According to r2SCAN+U+rVV10, K2VBr4Cl2 (C2/m, monoclinic) has a hull distance of 7 meV atom⁻¹ and a theoretical density of 3.44 g/cm3.
According to r2SCAN+rVV10, C17H16Cl2FePdS2 (P-1, triclinic) has a hull distance of 202 meV atom⁻¹, a crystal binding energy relative to isolated atoms of 4.83 eV atom⁻¹ and a theoretical density of 2.04 g/cm3.